According to r2SCAN+rVV10 with independent particles and HSE06's gap, where absorption reaches 1 per μm, TiRuTe (F-43m) (gap: HSE06, wavelength: 1550, thickness: 500) (remark: by direct transitions alone, 0.43 eV above the indirect gap) has a photon energy at which the absorption coefficient reaches 1 μm⁻¹ of 2.10 eV.